compound & symmetry & system & functional & remark & result \\
\hline
LuIr3B2 & P6/mmm & - & r2SCAN + spin-orbit coupling & The undoped crystal's own electrons and holes change the coefficient by 10 μV/K or more up to 10²¹ per cm³ at 300 K, up to 10²¹ at 600 K and up to 10²¹ at 900 K, and the second set's often at heavier doping and lower temperature too. Those values, of which some even have their sign reversed, hang on the overlap, and on giving electrons and holes the same relaxation time. r2SCAN can close a real gap & σaa/τ at zero doping and T = 300 K 190 ×10¹⁸ per Ω m s; σaa/τ at zero doping and T = 600 K 190 ×10¹⁸ per Ω m s; σaa/τ at zero doping and T = 900 K 180 ×10¹⁸ per Ω m s; undoped electrical conductivity over relaxation time along the c axis at 300 K 620 ×10¹⁸ per Ω m s; undoped electrical conductivity over relaxation time along the c axis at 600 K 640 ×10¹⁸ per Ω m s; undoped electrical conductivity over relaxation time along the c axis at 900 K 660 ×10¹⁸ per Ω m s \\
monoclinic Ni19Ge12 & #5 & - & r2SCAN & - & E_f -0.3 eV/atom \\
rhombohedral InYO3 & #161 & - & MACE-MPA-0 (machine-learned potential) & - & E_f -2.7 eV/atom \\
orthorhombic Ag2SiO3 & #19 & - & HSE06 & - & computed minimum vertical gap between the valence and conduction bands 2.03 eV \\
Mg2Au6ZnAl & P-1 & - & r2SCAN & - & σ_abs/V for a small spherical nanoparticle in water at λ = 400–700 nm 18 μm²/μm³; σ_abs/V for a small spherical nanoparticle in water at λ = 700–1350 nm 2.9 μm²/μm³ \\
orthorhombic NiLaSi2 & #63 & - & r2SCAN & - & imaginary part of the interband dielectric function at 3 eV 13; imaginary part of the interband dielectric function at 5 eV 10 \\
orthorhombic CuCo2Sc6 & #71 & - & r2SCAN & - & C11 111 GPa; C12 58.4 GPa; C13 49.1 GPa; C22 111 GPa; C23 61.2 GPa; C33 114 GPa \\
LiIO3 & P63 & at 300 K & r2SCAN & - & cubic anharmonic force as a percentage of the harmonic force at classical thermal displacements 17; percentage of the inverse lifetime of heat-carrying phonons due to four-phonon collisions 11; percentage of lattice thermal conductivity from wave-like tunnelling 15 \\
cubic MgSe(100)/tetragonal Ga2AsP(001) [zincblende (100)] & - & - & r2SCAN+rVV10 & - & work of separation W_sep 1.00 J/m2; closest atomic contact across the interface 2.64 Å; interfacial dipole -0.757 eV \\
orthorhombic ordered Sn0.875Ge0.125O2 & #71 & - & r2SCAN's bands fitted to HSE06's (with spin-orbit coupling) & - & input bandgap (HSE06+SOC) 2.93 eV \\
monoclinic MnNiTe2 & #14 & - & r2SCAN+rVV10 & - & D(EF) with spin-orbit interaction 0.42 per eV per atom \\
tetragonal Pr4O8AsBr & #84 & - & r2SCAN & - & electron band mass 0.48 m_0 \\